Calculated properties

With HSE06, we obtain for a N dopant on an O site (N_O) in bismuth pyrotitanate in C2/m (4i site at (0.39, 0, 0.77)) a transition level above valence band (+3/0) of 0.88 eV, a transition level below conduction band (+3/0) of 2.98 eV, a transition level above valence band (0/-1) of 0.93 eV and a transition level below conduction band (0/-1) of 2.93 eV.

Calculations on an Al vacancy (V_Al) in defect chalcopyrite CdAl2Te4 (site 2b, x/a = 0, y/b = 0, z/c = 0.5) with r²SCAN+rVV10 with HSE06 band edges (remark: further charges may be stable) yield a transition level above valence band (+3/+2) of 0.33 eV, a transition level below conduction band (+3/+2) of 2.24 eV, a transition level above valence band (+2/+1) of 0.53 eV, a transition level below conduction band (+2/+1) of 2.05 eV, a transition level above valence band (+1/0) of 0.53 eV and a transition level below conduction band (+1/0) of 2.04 eV.

With r²SCAN+rVV10 with HSE06 band edges, we obtain for a Te antisite on the Cd site (Te_Cd) in ordered Cd0.5Zn0.5Te in R3m a transition level above valence band (-1/-2) of 1.23 eV and a transition level below conduction band (-1/-2) of 0.46 eV.

With r2SCAN, we obtain for C on N's site next to Mg on B's site in h-BN in P63/mmc (remark: C_N–Mg_B(-1) has rearranged away from the named sites) a transition level above valence band (0/-1) of 1.74 eV.

Calculations on a Li dopant on a Ca site (Li_Ca) in Ba2Ca(BO3)2 in C2/m with r²SCAN with HSE06 band edges (remark: further charges may be stable) yield a transition level above valence band (0/-1) of 1.34 eV and a transition level below conduction band (0/-1) of 4.56 eV.

Calculations on an Al vacancy (V_Al) in WZ aluminium arsenide with HSE06 yield a transition level above valence band (+3/+1) of 0.49 eV, a transition level below conduction band (+3/+1) of 1.90 eV, a transition level above valence band (+1/-1) of 0.66 eV, a transition level below conduction band (+1/-1) of 1.73 eV, a transition level above valence band (-1/-2) of 0.96 eV and a transition level below conduction band (-1/-2) of 1.43 eV.

With r²SCAN+rVV10 with HSE06 band edges, we obtain for an O dopant on a Sb site (O_Sb) in CdSiSb2 in I-42d a transition level above valence band (+1/-1) of 0.28 eV, a transition level below conduction band (+1/-1) of 0.66 eV, a transition level above valence band (-1/-3) of 0.84 eV and a transition level below conduction band (-1/-3) of 0.10 eV.

With r2SCAN, we obtain for a pair made of a Si dopant on a Hf site and a Si dopant on a Hf site (Si_Hf–Si_Hf) in ordered Hf0.5Zr0.5O2 in Pc (ordered mixed crystal) a transition level above valence band (+1/0) of 0.50 eV.

With r²SCAN with HSE06 band edges, we obtain for a native Sr interstitial (Sr_i) in strontium hafnium oxide Sr2Hf3O8 in C2/m (remark: further charges may be stable) a transition level above valence band (+2/+1) of 4.86 eV and a transition level below conduction band (+2/+1) of 1.09 eV.

Calculations on a pair made of an Al dopant on a Hf site and a Ti dopant on a Hf site (Al_Hf–Ti_Hf) in m-hafnium(IV) oxide with r2SCAN (remark: the host may rearrange around Al_Hf–Ti_Hf(+1)) yield a transition level above valence band (+1/0) of -0.06 eV.

Calculations on a Sr dopant on an Ag site (Sr_Ag) in cesium silver oxide CsAgO in I4/mmm with HSE06 yield a transition level above valence band (+1/0) of 2.33 eV and a transition level below conduction band (+1/0) of 0.42 eV.

With r²SCAN+rVV10 with HSE06 band edges, we obtain for interstitial H in Cd5TeS4 in I-4m2 a transition level above valence band (+1/-1) of 1.19 eV and a transition level below conduction band (+1/-1) of 0.19 eV.

Calculations on a Se vacancy (V_Se) in ordered BaSe0.5S0.5 in R-3m with DD-RSH-CAM (remark: further charges may be stable) yield a transition level above valence band (+2/+1) of 2.26 eV, a transition level below conduction band (+2/+1) of 1.33 eV, a transition level above valence band (+1/0) of 3.35 eV and a transition level below conduction band (+1/0) of 0.24 eV.

Calculations on a Ta antisite on the Li site (Ta_Li) in lithium tantalum oxide LiTa3O8 in C2/c with r²SCAN with HSE06 band edges (remark: further charges may be stable) yield a transition level above valence band (+4/+3) of 4.10 eV, a transition level below conduction band (+4/+3) of 0.84 eV, a transition level above valence band (+3/+2) of 4.19 eV and a transition level below conduction band (+3/+2) of 0.75 eV.

Calculations on H at an interstitial site (H_i) in magnesium niobium nitride Mg2NbN3 in C2/c with DD-RSH-CAM yield a transition level above valence band (+1/-1) of 2.35 eV and a transition level below conduction band (+1/-1) of 0.44 eV.

Calculations on a Cl dopant on an O site (Cl_O) in tetragonal strontium titanium trioxide (site at 0 0 0.25, multiplicity 4, Wyckoff letter a) with r²SCAN with HSE06 band edges (remark: further charges may be stable; By its imaginary polar vibration the perfect crystal would distort at 0 K, and these numbers are for the undistorted form) yield a transition level above valence band (+1/0) of 3.38 eV and a transition level below conduction band (+1/0) of 0.00 eV.